Computed values

## Au1 K1 Se2 (space group P4/mbm)
AMSET without the carriers' screening of phonons (r2SCAN's bands fitted to HSE06's, with spin-orbit coupling) results
hole mobility at 600 K (AMSET): 5 cm2/V·s
AMSET power factor S²σ at optimal hole doping at 600 K: 7.7 μW/(cm K²)
AMSET-predicted Seebeck coefficient α at nh = 10¹⁹ cm⁻³ and T = 600 K: 490 uV/K
peak p-type ZT at 600 K with an assumed lattice thermal conductivity: 0.35
hole mobility μh at 600 K along the second-highest-mobility axis (AMSET): 6 cm2/V·s
1/τ_POP (holes, pure crystal, 600 K): 225.1 per ps

## LaPN2 (space group C2/c)
AMSET without the carriers' screening of phonons (r2SCAN's bands fitted to HSE06's, with spin-orbit coupling) results
hole mobility at 600 K (AMSET): 2 cm2/V·s
AMSET power factor S²σ at optimal hole doping at 600 K: 6.6 μW/(cm K²)
AMSET-predicted Seebeck coefficient α at nh = 10¹⁹ cm⁻³ and T = 600 K: 518 uV/K
peak p-type ZT at 600 K with an assumed lattice thermal conductivity: 0.31
hole mobility μh at 600 K along the second-highest-mobility axis (AMSET): 3 cm2/V·s
1/τ_POP (holes, pure crystal, 600 K): 429.9 per ps